Calculated properties

ZrC0.233N0.767 (space group Fm-3m), substitutionally disordered alloy
functional: DFT-r2SCAN
E_mix: -32.8 meV/atom
regular solution parameter Ω: -0.366 eV per shared site
ρ: 7.07 g/cm³
excess volume relative to Vegard's law: 0.1 %

MgSe0.378S0.622 (space group F-43m), random alloy
functional: r²SCAN+rVV10
E_mix: 5.4 meV/atom
regular solution parameter Ω: 0.046 eV per shared site
ρ: 2.59 g/cm³
excess volume relative to Vegard's law: -0.1 %

AlN0.967As0.033 (space group P63mc), random alloy
functional: DFT-r2SCAN
E_mix: 56.8 meV/atom
regular solution parameter Ω: 3.523 eV per shared site
ρ: 3.34 g/cm³
excess volume relative to Vegard's law: -0.1 %

Mo0.743W0.257Se2 (space group R3m), substitutionally disordered alloy
functional: r²SCAN+rVV10
E_mix: -1.0 meV/atom
regular solution parameter Ω: -0.016 eV per shared site
ρ: 7.41 g/cm³
excess volume relative to Vegard's law: 0.0 %

Pt0.5Pd0.5Te2 (space group P-3m1), substitutionally disordered alloy
functional: r²SCAN+rVV10
E_mix: 1.6 meV/atom
regular solution parameter Ω: 0.020 eV per shared site
ρ: 9.07 g/cm³
excess volume relative to Vegard's law: 0.2 %

Ni3Si0.5Ga0.5 (space group Pm-3m), random alloy
functional: DFT-r2SCAN
E_mix: 0.4 meV/atom
regular solution parameter Ω: 0.006 eV per shared site
net spin magnetization: 0.16 Bohr magnetons per atom
ρ: 8.70 g/cm³
excess volume relative to Vegard's law: 0.0 %

AgIn0.1Ga0.9Te2 (space group I-42d), substitutionally disordered alloy
functional: r²SCAN+rVV10
E_mix: 1.2 meV/atom
regular solution parameter Ω: 0.052 eV per shared site
ρ: 5.96 g/cm³
excess volume relative to Vegard's law: 0.0 %